Simulation summary

r²SCAN predicts that TmCoC2 in Amm2 has a field gradient Vzz (Co) of 8.30 ×10²¹ V/m², a field gradient's asymmetry (Co) of 0.21, a quadrupole coupling size (Co) of 84.3 MHz, a highest NQR line (Co) of 18.0 MHz, a field gradient Vzz (C) of -2.63 ×10²¹ V/m² and a field gradient's asymmetry (C) of 0.93.
r²SCAN gives VCrC in P21/c (remark: metallic, and in good metals electrons carry most of the heat) a bulk over shear modulus of 1.40, a longitudinal sound speed of 7.99 km/s, a transverse sound speed of 4.83 km/s, a mean sound speed of 5.34 km/s, a Debye temperature of 727 K and a minimum lattice thermal conductivity of 2.1 W/(m K).
r2SCAN+rVV10 predicts that BaCaGe in Pnma has a density of 4.22 g/cm³, an energy above competing phases of -36 meV/atom and a cohesive energy of 3.57 eV/atom.
r2SCAN+rVV10 gives BaCa3Ni in Pmn21 a volume of 38.0 Å³/atom.
r2SCAN+DMFT at 600 K with a fixed double counting predicts that Ti3InO in Pm-3m (double counting: fixed, bands: r2scan, kelvin: 600) has a magnetic ions' share of the states at the poorer edge of the gap by DMFT, taken as 0 if there is no gap or a wide band sets it of 0.00 %.
r²SCAN predicts that CuGaF5 in Immm has a formation energy of -2.38 eV/atom.
r²SCAN predicts that the (112) surface of DyPS4 in I41/acd (ending in S over half a plane of S and S) has a mean surface energy of 0.27 J/m² and a mean tensile surface stress averaged over directions of 0.1 N/m.
HSE predicts that Bi vacancy in Ba2CaBi2 in Cmc21 (site 4a at 0 0.18 0.74) has a transition level above valence band (+2/+1) of 0.49 eV, a transition level below conduction band (+2/+1) of 0.87 eV, a transition level above valence band (+1/0) of 1.31 eV and a transition level below conduction band (+1/0) of 0.05 eV.
HSE predicts that W2MoPt in P4/mmm (remark: doubtful) has a mean Fermi velocity of 6.383 10⁵ m/s.
r²SCAN predicts that Zr5Fe3 in P4/mmm has a resistivity times mean free path along worst axis of 20.1 ×10⁻¹⁶ Ω m² and a spin polarisation of current of 33 %.
r²SCAN gives Fe2Rh6Pt in C2/m a states at Fermi level with spin-orbit coupling of 0.92 per eV per atom and a cohesive energy with spin-orbit coupling of 5.20 eV/atom.
optPBE-vdW predicts that Sr3Zn3Si2Ge in R32 has a formation energy of -0.49 eV/atom.